In3TiZr4 (space group No. 139)
functional: r²SCAN
orbital-resolved DOS at EF for Zr 4d (eV⁻¹ per Zr atom): 1.06
orbital-resolved DOS at EF for Ti 3d (eV⁻¹ per Ti atom): 1.02
orbital-resolved DOS at EF for In 5s (eV⁻¹ per In atom): 0.016
orbital-resolved DOS at EF for In 5p (eV⁻¹ per In atom): 0.24

AlRu2P (space group No. 123)
functional: r²SCAN
orbital-resolved DOS at EF for Ru 4d (eV⁻¹ per Ru atom): 0.18
orbital-resolved DOS at EF for Al 3p (eV⁻¹ per Al atom): 0.063
orbital-resolved DOS at EF for P 3p (eV⁻¹ per P atom): 0.065

NiInSn (space group F-43m)
functional: r²SCAN
orbital-resolved DOS at EF for Ni 3d (eV⁻¹ per Ni atom): 0.29
orbital-resolved DOS at EF for In 5s (eV⁻¹ per In atom): 0.041
orbital-resolved DOS at EF for In 5p (eV⁻¹ per In atom): 0.22
orbital-resolved DOS at EF for Sn 5s (eV⁻¹ per Sn atom): 0.050
orbital-resolved DOS at EF for Sn 5p (eV⁻¹ per Sn atom): 0.34

PdLaGe3 (space group No. 107)
functional: r²SCAN
orbital-resolved DOS at EF for La 5d (eV⁻¹ per La atom): 0.20
orbital-resolved DOS at EF for La 4f (eV⁻¹ per La atom): 0.092
orbital-resolved DOS at EF for Pd 4d (eV⁻¹ per Pd atom): 0.12
orbital-resolved DOS at EF for Ge 4s (eV⁻¹ per Ge atom): 0.038
orbital-resolved DOS at EF for Ge 4p (eV⁻¹ per Ge atom): 0.19

In2Pt9Pd (space group No. 123)
functional: r²SCAN
orbital-resolved DOS at EF for Pd 4d (eV⁻¹ per Pd atom): 0.99
orbital-resolved DOS at EF for Pt 5d (eV⁻¹ per Pt atom): 1.06
orbital-resolved DOS at EF for In 5s (eV⁻¹ per In atom): 0.11
orbital-resolved DOS at EF for In 5p (eV⁻¹ per In atom): 0.11

Zn2AuSr2 (space group No. 38)
functional: r²SCAN
orbital-resolved DOS at EF for Sr 4d (eV⁻¹ per Sr atom): 0.90
orbital-resolved DOS at EF for Au 5d (eV⁻¹ per Au atom): 0.060
orbital-resolved DOS at EF for Zn 3d (eV⁻¹ per Zn atom): 0.006

ordered Hf0.75Zr0.25Pd3 (space group No. 123)
functional: r²SCAN
orbital-resolved DOS at EF for Hf 5d (eV⁻¹ per Hf atom): 0.22
orbital-resolved DOS at EF for Zr 4d (eV⁻¹ per Zr atom): 0.56
orbital-resolved DOS at EF for Pd 4d (eV⁻¹ per Pd atom): 0.037

Zn2Ru4HfGe (space group No. 123)
functional: r²SCAN
orbital-resolved DOS at EF for Hf 5d (eV⁻¹ per Hf atom): 0.21
orbital-resolved DOS at EF for Ru 4d (eV⁻¹ per Ru atom): 1.20
orbital-resolved DOS at EF for Zn 3d (eV⁻¹ per Zn atom): 0.043
orbital-resolved DOS at EF for Ge 4s (eV⁻¹ per Ge atom): 0.005
orbital-resolved DOS at EF for Ge 4p (eV⁻¹ per Ge atom): 0.15

Zn3Au4Ag (space group No. 139)
functional: r²SCAN
orbital-resolved DOS at EF for Ag 4d (eV⁻¹ per Ag atom): 0.035
orbital-resolved DOS at EF for Au 5d (eV⁻¹ per Au atom): 0.059
orbital-resolved DOS at EF for Zn 3d (eV⁻¹ per Zn atom): 0.004

Al3AgCa (space group No. 63)
functional: r²SCAN
orbital-resolved DOS at EF for Ca 3d (eV⁻¹ per Ca atom): 0.32
orbital-resolved DOS at EF for Ag 4d (eV⁻¹ per Ag atom): 0.046
orbital-resolved DOS at EF for Al 3p (eV⁻¹ per Al atom): 0.35

Zn2Pd3Sr2 (space group No. 12)
functional: r²SCAN
orbital-resolved DOS at EF for Sr 4d (eV⁻¹ per Sr atom): 0.51
orbital-resolved DOS at EF for Pd 4d (eV⁻¹ per Pd atom): 0.16
orbital-resolved DOS at EF for Zn 3d (eV⁻¹ per Zn atom): 0.009

Zn2IrMg3 (space group No. 10)
functional: r²SCAN
orbital-resolved DOS at EF for Ir 5d (eV⁻¹ per Ir atom): 0.37
orbital-resolved DOS at EF for Zn 3d (eV⁻¹ per Zn atom): 0.004

TiV2Au (space group Ama2)
functional: r²SCAN
orbital-resolved DOS at EF for Ti 3d (eV⁻¹ per Ti atom): 0.63
orbital-resolved DOS at EF for V 3d (eV⁻¹ per V atom): 1.14
orbital-resolved DOS at EF for Au 5d (eV⁻¹ per Au atom): 0.12

Fe6W6C (space group No. 227)
functional: r²SCAN
orbital-resolved DOS at EF for W 5d (eV⁻¹ per W atom): 0.62
orbital-resolved DOS at EF for Fe 3d (eV⁻¹ per Fe atom): 0.53
orbital-resolved DOS at EF for C 2p (eV⁻¹ per C atom): 0.042

NbZr2HfO (space group No. 123)
functional: r²SCAN
orbital-resolved DOS at EF for Hf 5d (eV⁻¹ per Hf atom): 0.41
orbital-resolved DOS at EF for Zr 4d (eV⁻¹ per Zr atom): 0.49
orbital-resolved DOS at EF for Nb 4d (eV⁻¹ per Nb atom): 0.88
orbital-resolved DOS at EF for O 2p (eV⁻¹ per O atom): 0.026

In3Hg2NiY3 (space group No. 189)
functional: r²SCAN
orbital-resolved DOS at EF for Y 4d (eV⁻¹ per Y atom): 0.67
orbital-resolved DOS at EF for Ni 3d (eV⁻¹ per Ni atom): 0.21
orbital-resolved DOS at EF for Hg 5d (eV⁻¹ per Hg atom): 0.023
orbital-resolved DOS at EF for In 5s (eV⁻¹ per In atom): 0.015
orbital-resolved DOS at EF for In 5p (eV⁻¹ per In atom): 0.32